First-principles data

In the lab, PdF2 (phase not stated) shows a formation enthalpy of -112 kcal/mol (298 K). Calculations on palladium(II) fluoride (PdF2) (P2_1/c) with r2SCAN+rVV10 yield a ΔH_f of -1.35 eV/atom.
With r2SCAN+U, we obtain for SrCoF4 (Ama2) a ΔH_f of -3.24 eV/atom.
With r2SCAN meta-GGA, we obtain for Sc2Rh4GaAl (P4/mmm) a dip position in the reflection spectrum of 500 nm and a reflectivity at the bottom of the spectral dip of 31 %.
Calculations on dilute boron substituting for germanium in orthorhombic copper germanide with r2SCAN meta-GGA yield an enthalpy of solution at saturation of 1.75 eV and a solute-induced volume change of -6.7 Å³ per solute atom.